First-principles data

Compound  Space group  Case  Functional  Remark  Result
Sc3Pd2Si3  Cmcm  -  r2SCAN  -  volume-normalized absorption cross section of a small nanosphere in water (400–700 nm) 16 μm²/μm³; volume-normalized absorption cross section of a small nanosphere in water (700–1350 nm) 5.9 μm²/μm³
HgZn$_{3}$SeTe$_{3}$  #160  at 3 GPa  Stillinger-Weber (force field)  without LO-TO splitting  highest-frequency Γ mode without LO–TO splitting 316 cm-1
V2Fe3Ru3  R3m  -  r2SCAN  -  mean Bader charge on vanadium atoms 1.10 e; mean Bader charge on iron atoms 0.17 e; mean Bader charge on ruthenium atoms -0.91 e
BaHf(PO$_{4}$)$_{2}$  #12  -  r2SCAN + SOC  -  magnitude of the valence-band spin splitting 0.00 meV; coefficient α of the SOC-induced valence-band spin splitting 0.00 eV Å; spin-splitting energy ΔE (CB) 0.00 meV; conduction-band spin-splitting coefficient α 0.00 eV Å
uranium germanide UGe$_{3}$  #221  -  CHGNet 0.3.0 (machine-learned potential)  -  modulus of rigidity (Hill average) 23.47 GPa; Hill Young's modulus E$_{H}$ 64.05 GPa; single-crystal elastic constant C11 106.4 GPa; single-crystal elastic constant C12 64.86 GPa; single-crystal elastic constant C44 25.47 GPa; VRH Poisson's ratio 0.364
francium sodium gadolinium fluoride Fr$_{2}$NaGdF$_{6}$  #225  -  r2SCAN + SOC  -  local orbital moment on Gd for spin quantisation along the a axis 0.011 Bohr magnetons
Sr₃CoON₂  P4/mmm, no. 123  -  r2SCAN  -  electric field gradient V$_{zz}$ at Co -25.9 ×10²¹ V/m²; (V$_{xx}$ − V$_{yy}$)/V$_{zz}$ at the Co site 0.04; absolute value of the nuclear quadrupole coupling constant of cobalt 263 MHz; Co NQR frequency ν$_{NQR}$ (highest line) 56.4 MHz; electric field gradient V$_{zz}$ at O -1.43 ×10²¹ V/m²; (V$_{xx}$ − V$_{yy}$)/V$_{zz}$ at the O site 0.02
cubic cesium hexachloroplatinate (111)/indium monoselenide (0001) [P6$_{3}$/mmc] heterostructure  -  -  r2SCAN+rVV10 with HSE06 band edges  -  VBO (Cs$_{2}$PtCl$_{6}$ relative to InSe) -1.84 eV; CBO (Cs$_{2}$PtCl$_{6}$ relative to InSe) 0.196 eV
sodium silver protactinium telluride Na$_{2}$AgPaTe$_{4}$  #10  -  r2SCAN+rVV10  -  E$_{hull}$ 64 meV/atom; atomization energy per atom 3.63 eV per atom; mass density 6.19 g/cm^3; formation energy per atom including spin-orbit coupling -0.851 eV per atom
Pb(BF$_{4}$)$_{2}$  #12  -  r2SCAN  -  first-neighbor distance r(B–F) 1.39 Å; first-neighbor distance r(Pb–F) 2.56 Å
Nb2Tc  I4/mmm  -  r2SCAN  -  formation energy -0.32 eV per atom
intermetallic CoAu$_{2}$Zn$_{8}$  #71  -  r2SCAN  -  Drude plasma energy ħΩ_p 3.97 eV; v$_{F}$,rms 5.81 ×10⁵ m/s; ρλ 20.6 ×10⁻¹⁶ Ω m²; smallest intraband plasma frequency 3.24 eV; highest plasma frequency ω$_{p}$ in any direction 4.47 eV; figure of merit ρλ along the optimal transport axis 18.0 ×10⁻¹⁶ Ω m²
C$_{10}$H$_{6}$Br$_{4}$Cl$_{2}$CoN$_{2}$  #117  -  r2SCAN+rVV10  -  cell volume per atom 13.9 A^3/atom
TaTiSi2C4  P3m1  -  PBEsol  without LO-TO splitting  highest-frequency Γ mode without LO–TO splitting 822 cm-1
C$_{25}$H$_{28}$O$_{4}$  #1  -  r2SCAN+rVV10  -  hole mass m$_{h}$ at 7 degrees from [1$\bar{1}$1] 15 m₀; effective hole mass along a direction 19° from the a axis 17 m₀
AgGe$_{2}$As$_{3}$  #9  (010)-oriented surface, 18.3 Å thin film  r2SCAN-L  -  workfunction 4.70 eV
ZrAs2O7  P21/c  -  r2SCAN  -  formation energy -2.05 eV per atom
rubidium copper iron selenide Rb$_{2}$CuFeSe$_{4}$  #70  -  r2SCAN+rVV10  -  Cu-3d N(E$_{F}$) per eV per Cu atom 0.25; Fe-3d N(E$_{F}$) per eV per Fe atom 0.19; Se-4p N(E$_{F}$) per eV per Se atom 0.33
thallium gadolinium telluride TlGdTe$_{2}$  #166  -  r2SCAN+rVV10  -  bulk modulus B$_{0}$ 35 GPa
α-quartz silica  #154  -  r2SCAN with HSE06 band edges  only lower bounds  p-type pinning level above the valence band edge 0.16 eV; n-type pinning energy below the conduction band minimum -0.06 eV
TiNbO4  I-4m2  -  r2SCAN  -  cell volume per atom 12.4 A^3/atom
scandium nickel nitride Sc$_{6}$Ni$_{2}$N  #14  -  r2SCAN  -  electric field gradient V$_{zz}$ at Ni 4.00 ×10²¹ V/m²; (V$_{xx}$ − V$_{yy}$)/V$_{zz}$ at the Ni site 0.57; absolute value of the nuclear quadrupole coupling constant of nickel 15.7 MHz; Ni NQR frequency ν$_{NQR}$ (highest line) 8.25 MHz; electric field gradient V$_{zz}$ at N -0.24 ×10²¹ V/m²; (V$_{xx}$ − V$_{yy}$)/V$_{zz}$ at the N site 0.54
yttrium chromium phosphide YCr$_{6}$P$_{4}$  #187  -  r2SCAN  -  cell volume per atom 14.4 A^3/atom
KSbO3-type La$_{3}$Ir$_{3}$O$_{11}$  -  dilute Sb solute  r2SCAN  it replaces Ir; with a chemical potential of -0.71 eV for the replaced atom  solution energy E$_{sol}$ (elemental solute reference) -3.27 eV
Ac$_{2}$N$_{2}$Se  #15  -  r2SCAN  -  E$_{hull}$ 0.0 meV/atom; atomization energy per atom 5.46 eV per atom; mass density 8.42 g/cm^3; formation energy per atom including spin-orbit coupling -1.617 eV per atom
HfSnSe$_{2}$Te$_{2}$  #156  at 1.5 GPa  r2SCAN  -  DOS within ~0.2 eV of E$_{F}$ 0.148 states/eV per atom
Bi$_{12}$GeO$_{20}$  #197  Cl$_{\mathrm{O}}$, 8c site (0.3, 0.3, 0.3)  r2SCAN with HSE06 band edges  further charges may be stable  number of unpaired electrons (q = +1) 0.00; number of unpaired electrons (q = 0) 1
intermetallic Ta$_{5}$Mn  #12  -  r2SCAN  -  electric field gradient V$_{zz}$ at Mn -2.33 ×10²¹ V/m²; (V$_{xx}$ − V$_{yy}$)/V$_{zz}$ at the Mn site 0.77; absolute value of the nuclear quadrupole coupling constant of manganese 18.6 MHz; Mn NQR frequency ν$_{NQR}$ (highest line) 5.12 MHz
roquesite (copper indium sulfide)  -  interstitial copper (Cu$_{\mathrm{i}}$) diffusion, ion charge: 1, path: the easiest  r2SCAN on a learned potential's paths  -  migration energy 0.06 eV
La2Pd3ZnP4  P-4m2  -  r2SCAN  -  N(E$_{F}$) 0.37 per eV per atom
vacancy-ordered double perovskite rubidium hexabromotellurate  #225  -  revTPSS  -  formation energy -1.10 eV per atom
magnesium nickel oxide MgNi$_{4}$O$_{8}$  #166  -  r2SCAN+U  -  electron eff. mass (ab plane) 1.4 m₀; electron effective mass along the c axis 1.7 m₀